Simulation summary

When Mg$_{3}$CuGa$_{3}$Ge$_{2}$ (P$\bar{6}$2m) is calculated with r2SCAN, the conventional cell volume (Z = 1) is 156.1 Å³.
We ran PBE on GaAl$_{2}$P$_{2}$As (I$\bar{4}$m2) and found that its cell volume (12 atoms) is 262.9 Å³ and its volume per atom is 21.91 Å³.
When MgCd$_{4}$O$_{5}$ (R3m) is calculated with SevenNet-l3i5+D3(BJ) (machine-learned potential), the unit-cell volume (hexagonal axes, 30 atoms) is 473.9 Å³ and the volume per atom is 15.80 Å³.
We ran SevenNet-0 (machine-learned potential) on TiSnO$_{4}$ (I$\bar{4}$m2) and found that its volume of the unit cell is 156.8 Å³ and its number of atoms in the cell is 12.
We ran PBEsol on BaPdAlSi2 (I4mm) and found that its volume of the conventional unit cell (Z = 2) is 201.3 Å³.
We ran PBEsol on Pd$_{2}$GeSi (P2$_{1}$/m) and found that its cell volume V is 121.9 Å³ and its number of formula units Z is 2.
When Al7P6Sb (R3m) is calculated with r2SCAN, the volume of the conventional unit cell (hexagonal axes) is 908.0 Å³, the number of formula units Z is 3 and the volume per atom is 21.62 Å³.
When PbCdTe$_{2}$O$_{6}$ (Pm) is calculated with PBEsol, the volume of the conventional unit cell (10 atoms) is 157.7 Å³.
When Ta$_{7}$C (C2/m) is calculated with r2SCAN, the unit cell volume is 267.0 Å³ and the number of atoms in the cell is 16.
When Cu3HgMnSbO6 (C2) is calculated with r2SCANh, the unit cell volume is 325.7 Å³ and the number of formula units Z is 2.
When Cr$_{2}$GeC MAX phase (P6$_{3}$/mmc) is calculated with revTPSS, the cell volume is 87.76 Å³, the number of formula units Z is 2 and the volume per atom is 10.97 Å³.
When Pb$_{3}$BiV$_{3}$O$_{12}$ (Cc) is calculated with SCAN, the volume of the unit cell (76 atoms) is 1243 Å³ and the volume per atom is 16.36 Å³.
We ran r2SCAN on Si4P3H7 (P31m) and found that its unit cell volume is 303.4 Å³ and its number of atoms in the cell is 14.
When CsMnOSe (P4/nmm) is calculated with BEEF-vdW (remark: not the ground state), the unit cell volume (Z = 2) is 213.7 Å³ and the volume per atom is 26.71 Å³.
When Co$_{2}$Se$_{2}$BrCl (P$\bar{1}$) is calculated with rVV10 (remark: doubtful: it relaxed to a cell whose proportions differ from the given one's by over 8%), the conventional cell volume is 243.0 Å³, the number of atoms in the cell is 12 and the volume per atom is 20.25 Å³.
When CaMg$_{2}$Au (Cmcm) is calculated with r2SCAN, the volume of the conventional unit cell (Z = 4) is 382.1 Å³.
When Sr$_{2}$Ag$_{6}$In (P$\bar{3}$m1) is calculated with r2SCAN, the unit cell volume (Z = 1) is 208.8 Å³.
When Cd2AsBr (P-4m2) is calculated with r2SCAN, the conventional cell volume (Z = 1) is 123.8 Å³.
When SrTi(BO$_{3}$)$_{2}$ (R$\bar{3}$) is calculated with r2SCAN+rVV10, the unit cell volume (hexagonal axes) is 333.9 Å³ and the number of atoms in the cell is 30.
When Bi$_{4}$Se$_{3}$SCl$_{4}$ (Pm) is calculated with vdW-DF-C09, the volume of the unit cell is 319.8 Å³ and the number of formula units Z is 1.
When Ag (Fm-3m) is calculated with r2SCAN, the conventional cell volume is 69.15 Å³, the number of atoms in the cell is 4 and the volume per atom is 17.29 Å³.
When DyGa (Cmcm) is calculated with PBE, the volume of the conventional unit cell is 192.2 Å³ and the number of formula units Z is 4.
We ran LDA on HfTiNi$_{8}$ (P4/m) and found that its unit-cell volume is 111.8 Å³ and its number of atoms in the cell is 10.
We ran PET-OMat-S (machine-learned potential) on InZr$_{3}$C$_{2}$ (P6$_{3}$/mmc) and found that its volume of the conventional unit cell (Z = 2) is 200.5 Å³.
We ran r2SCAN on Sr$_{6}$Sn$_{2}$O (P$\bar{3}$m1) and found that its unit-cell volume (9 atoms) is 289.0 Å³.
When Ba$_{2}$SnTiO$_{6}$ (Pmm2) is calculated with MACE-MPA-0 (machine-learned potential), the unit cell volume is 140.0 Å³ and the number of formula units Z is 1.
We ran GFN1-xTB (tight binding) on B$_{2}$NAs (P3m1) and found that its conventional cell volume is 39.05 Å³, its number of atoms in the cell is 4 and its volume per atom is 9.761 Å³.
When ZrS$_{2}$ (Pca2$_{1}$) is calculated with PET-OMAD-S (machine-learned potential), the cell volume V (Z = 4) is 233.5 Å³ and the volume per atom is 19.46 Å³.
When tetragonal Nb$_{5}$Ge$_{3}$ is calculated with r2SCAN, the cell volume V is 533.4 Å³ and the number of formula units Z is 4.
When W$_{4}$Ag (I4/m) is calculated with PBE, the unit cell volume is 164.8 Å³, the number of formula units Z is 2 and the volume per atom is 16.48 Å³.
We ran MACE-MPA-0 (machine-learned potential) on Ca$_{2}$HfNbSe$_{6}$ (P4/mmm) and found that its unit-cell volume is 266.6 Å³ and its number of formula units Z is 1.
When Nb2GaC (R3m) is calculated with PET-OMAD-S (machine-learned potential), the volume of the conventional unit cell (hexagonal axes, 12 atoms) is 169.8 Å³ and the volume per atom is 14.15 Å³.